Calculated properties

Calculations on cubic PdCuAu2 in Fm-3m with DFT-r2SCAN yield a N_4d(EF) of Pd in states/(eV·Pd atom) of 0.30, a N_3d(EF) of Cu in states/(eV·Cu atom) of 0.098 and a N_5d(EF) of Au in states/(eV·Au atom) of 0.079.

With DFT-r2SCAN, we obtain for monoclinic Ti5Rh6Ge in P2/m a N_3d(EF) of Ti in states/(eV·Ti atom) of 0.47, a N_4d(EF) of Rh in states/(eV·Rh atom) of 0.18, a N_4s(EF) of Ge in states/(eV·Ge atom) of 0.005 and a N_4p(EF) of Ge in states/(eV·Ge atom) of 0.16.

Calculations on monoclinic Ti4Ta2C3Sb3 in C2/c with DFT-r2SCAN yield a N_3d(EF) of Ti in states/(eV·Ti atom) of 0.87, a N_5d(EF) of Ta in states/(eV·Ta atom) of 0.53, a N_2p(EF) of C in states/(eV·C atom) of 0.077, a N_5s(EF) of Sb in states/(eV·Sb atom) of 0.019 and a N_5p(EF) of Sb in states/(eV·Sb atom) of 0.34.

Calculations on hexagonal TaVGaC in P63mc with DFT-r2SCAN yield a N_5d(EF) of Ta in states/(eV·Ta atom) of 0.47, a N_3d(EF) of V in states/(eV·V atom) of 1.09, a N_4s(EF) of Ga in states/(eV·Ga atom) of 0.005, a N_4p(EF) of Ga in states/(eV·Ga atom) of 0.13 and a N_2p(EF) of C in states/(eV·C atom) of 0.052.

With DFT-r2SCAN, we obtain for tetragonal Sc2Pd9Au in P4/mmm a N_3d(EF) of Sc in states/(eV·Sc atom) of 0.47, a N_4d(EF) of Pd in states/(eV·Pd atom) of 0.81 and a N_5d(EF) of Au in states/(eV·Au atom) of 0.32.

With DFT-r2SCAN, we obtain for orthorhombic ErPtSi in Pnma a N_5d(EF) of Er in states/(eV·Er atom) of 0.46, a N_5d(EF) of Pt in states/(eV·Pt atom) of 0.22 and a N_3p(EF) of Si in states/(eV·Si atom) of 0.35.

With DFT-r2SCAN, we obtain for tetragonal BaMg2Pb2 in P4/nmm a N_5d(EF) of Ba in states/(eV·Ba atom) of 0.17, a N_6s(EF) of Pb in states/(eV·Pb atom) of 0.034 and a N_6p(EF) of Pb in states/(eV·Pb atom) of 0.44.

Calculations on monoclinic YZrTe4 in P2/m with r²SCAN+rVV10 yield a N_4d(EF) of Y in states/(eV·Y atom) of 0.16, a N_4d(EF) of Zr in states/(eV·Zr atom) of 0.18, a N_5s(EF) of Te in states/(eV·Te atom) of 0.006 and a N_5p(EF) of Te in states/(eV·Te atom) of 0.51.